[MACE-MPA-0 (machine-learned potential)] Sc2TiAlO6 [#123]: unit cell volume = 107.1 Å³, number of formula units Z = 1
[HSE] Sc5Ag4Al [P4/mmm]: unit cell volume = 200.9 Å³, number of formula units Z = 1
[r²SCAN] RuPSe [#14]: conventional cell volume = 196.9 Å³, number of formula units Z = 4
[GGA-PBEsol] SrCaI2Br2 [#2]: cell volume = 416.2 Å³, number of formula units Z = 2